{"formula": "Sc5GaGe2", "sg": "I4/mcm", "xc": "DFT (r2SCAN)", "quadrupole coupling size (Ge) [MHz]": 32.1, "highest NQR line (Ge) [MHz]": 5.23}
{"formula": "La4Ir3Ga16", "sg": "P4/mmm", "xc": "DFT (r2SCAN)", "energy of formation [eV per atom]": -0.7}
{"formula": "Cs2NaEuF6", "sg": "Fm-3m", "xc": "r²SCAN+rVV10", "density [g/cm³]": 5.02, "energy above competing phases [meV/atom]": -30, "cohesive energy [eV/atom]": 4.48}
{"formula": "PbI2O6", "sg": "P2_1, No. 4", "xc": "r²SCAN+rVV10", "density [g/cm³]": 6.62, "energy above competing phases [meV/atom]": 41, "cohesive energy [eV/atom]": 3.19, "measured": "PbI2O6 (phase not stated): density = 6.5 g/cm³"}